- BaCr4S7 (P21/c): r2SCAN cell volume 923.5 Å³, number of formula units Z 4
- monoclinic iodine chloride (P2_1/c): HSEsol cell volume 587.7 Å³, number of atoms in the cell 16
- jalpaite (Ag3CuS2): rVV10 cell volume 913.0 Å³, number of atoms in the cell 48, volume per atom 19.02 Å³
- HfTaVB6 (P63/mmc): r2SCAN cell volume 162.2 Å³, number of formula units Z 2
- zincblende gallium(III) phosphide (F-43m): PBEsol+D3(BJ) cell volume 161.0 Å³, number of atoms in the cell 8, volume per atom 20.13 Å³
- In3GaAl2N6 (Cm): PET-OMAD-S (machine-learned potential) cell volume (24 atoms) 312.1 Å³
- Sr2Cu3Al6 (P-62m): r2SCAN cell volume (11 atoms) 219.1 Å³, volume per atom 19.92 Å³
- HfCoB3 (Cmcm): PET-OMat-S (machine-learned potential) cell volume 183.9 Å³, number of atoms in the cell 20, volume per atom 9.193 Å³
- FeCo2Ni (P4/mmm): PBEsol cell volume 42.23 Å³, number of atoms in the cell 4
- tetragonal Al8Fe4Lu (I4/mmm): r2SCAN cell volume 373.4 Å³, number of formula units Z 2, volume per atom 14.36 Å³
- cubic samarium monosulphide (Fm-3m): PBEsol cell volume (8 atoms) 184.0 Å³, volume per atom 23.01 Å³
- trigonal Al2InN3 (P-3m1): r2SCAN cell volume (6 atoms) 58.13 Å³, volume per atom 9.689 Å³
- monoclinic AuInNiSn (C2/m): PBEsol cell volume (16 atoms) 307.5 Å³
- trigonal Bi2SbTe3 (P-3m1): r2SCAN+rVV10 cell volume 410.0 Å³, number of atoms in the cell 12
- tetragonal As2BaCuRu (I-4m2): PBE cell volume 217.5 Å³, number of formula units Z 2
- orthorhombic CdMgO4Zn2 (Amm2): LDA cell volume 208.6 Å³, number of formula units Z 2